Formula & Symmetry & System & Theory & Volume [Å³ per atom] \\
\hline
CaZnO$_{2}$ & Pmmn, orthorhombic & -1.2% biaxial strain in the (001) plane & PET-OMAD-S (machine-learned potential) & 11.3 \\
BeSiB$_{2}$N$_{4}$ & I$\bar{4}$, tetragonal & - & HSE06 & 7.0 \\
Eu$_{3}$GdAl$_{8}$ & R3m, rhombohedral & - & r²SCAN & 21.3 \\
Cd$_{2}$SnGeP$_{4}$ & C2, monoclinic & - & SG4 & 23.5 \\
VIr$_{2}$Rh & P4/mmm, tetragonal & +2% biaxial strain in the (110) plane & PET-OMAD-S (machine-learned potential) & 13.9 \\
FePd2Ag & R3m & - & r²SCAN & 14.9 \\
LuScPd$_{2}$ & Immm, orthorhombic & - & HSE06 & 19.2 \\
Ta$_{4}$Nb$_{2}$Mo & Cmmm, orthorhombic & - & PBEsol & 17.7 \\
Ca$_{3}$NiAg & P2$_{1}$/m, monoclinic & - & r²SCAN & 26.9 \\
SrCr$_{2}$B$_{6}$ & Immm, orthorhombic & - & r²SCAN & 9.7 \\
Cd$_{3}$Hg$_{2}$Se$_{4}$Te & R3m, rhombohedral & - & BEEF-vdW & 32.4 \\
Hf$_{3}$SnTe$_{4}$ & I4mm, tetragonal & - & r2SCAN+rVV10 & 26.4 \\
ZrPdPtZn & F-43m & - & r²SCAN & 16.4 \\
RuNiCu$_{2}$Al$_{4}$ & Pmmm, orthorhombic & - & BEEF-vdW & 13.2 \\
IrRh2Al4 & Cmmm & - & r²SCAN & 14.7 \\
CsRbSe & Pnma, orthorhombic & - & r2SCAN+rVV10 & 40.1 \\